DFT results

DFT (PBEsol) gives HfSnO4 (P-4m2) a cell volume V (6 atoms) of 67.21 Å³.

DFT (r2SCAN) predicts that Sr3Cr2O8 (R-3m) has a conventional cell volume (hexagonal axes, Z = 3) of 539.8 Å³ and a volume per atom of 13.84 Å³.

DFT (PBEsol) gives SmTlSe2 (R-3m) a unit cell volume (hexagonal axes, 12 atoms) of 345.4 Å³ and a volume per atom of 28.78 Å³.

DFT (PBEsol) predicts that Zr2CrTi3 (P63/mmc) has a volume of the conventional unit cell of 209.3 Å³ and a number of formula units Z of 2.

hybrid DFT (HSE06) gives Sr2ZrSnO6 (C2/m) a volume of the unit cell (20 atoms) of 270.2 Å³.

DFT (r2SCAN) predicts that Sn4Cd4SeSTe6 (P-1) has a unit cell volume of 456.5 Å³, a number of atoms in the cell of 16 and a volume per atom of 28.53 Å³.

r2SCAN+rVV10 predicts that Ta2BS2 (P-3m1) has a unit cell volume of 82.70 Å³, a number of formula units Z of 1 and a volume per atom of 16.54 Å³.

hybrid DFT (HSE06) predicts that Zr2GeC (R3m) has a unit cell volume (hexagonal axes, 12 atoms) of 197.1 Å³ and a volume per atom of 16.43 Å³.

vdW-DF3-opt2 gives ZnAl5 (P-3m1) a cell volume (6 atoms) of 96.78 Å³ and a volume per atom of 16.13 Å³.

r2SCAN+rVV10 predicts that Cs3Sm2DySe6 (C2/m) has a unit cell volume (24 atoms) of 785.3 Å³.

PET-OMat-S (machine-learned potential) predicts that Mo2Pd3 (I4/mmm) has a unit-cell volume (10 atoms) of 152.4 Å³.

DFT (r2SCAN) predicts that YAgCr2O8 (I-4) has a unit cell volume (Z = 2) of 288.0 Å³.

DFT (PBEsol) gives MgLaNO (Pmc21) a unit cell volume (Z = 2) of 128.8 Å³.

hybrid DFT (HSE06) predicts that NaCdInS3 (Cm) has a volume of the unit cell (Z = 2) of 318.3 Å³ and a volume per atom of 26.52 Å³.

DFT (LDA) gives Zn4SeS2Te (Pmm2) a unit cell volume of 168.6 Å³ and a number of atoms in the cell of 8.

AM05 predicts that cubic CsPbCl3 (Pm-3m) has a volume of the conventional unit cell of 183.2 Å³ and a number of formula units Z of 1.

PBE0 gives Li2Ca11Mg21Ga2O36 (P3m1) a unit cell volume of 764.6 Å³ and a number of formula units Z of 1.

PET-OMAD-S (machine-learned potential) gives W2IrRu (Cmmm) a unit cell volume (Z = 2) of 117.1 Å³ and a volume per atom of 14.63 Å³.

DFT (r2SCAN) predicts that Cs2Hg3Te4 (P42/mcm) has a volume of the unit cell of 703.6 Å³, a number of atoms in the cell of 18 and a volume per atom of 39.09 Å³.

r2SCAN+rVV10 predicts that NaSrNpBr6 (P-31c) has a unit cell volume of 617.0 Å³, a number of atoms in the cell of 18 and a volume per atom of 34.28 Å³.

DFT (PBE) predicts that La2FeTl10 (I4/mmm) has a unit cell volume (26 atoms) of 834.9 Å³ and a volume per atom of 32.11 Å³.

DFT (PBEsol) predicts that Ti (Fm-3m) has a volume of the conventional unit cell of 66.76 Å³ and a number of atoms in the cell of 4.

DFT (PBEsol) gives BiTeS2O (P4/nmm) a unit cell volume (10 atoms) of 203.2 Å³.

PET-OMAD-S (machine-learned potential) gives Au3Zn (Pm-3m) a unit cell volume of 64.51 Å³, a number of atoms in the cell of 4 and a volume per atom of 16.13 Å³.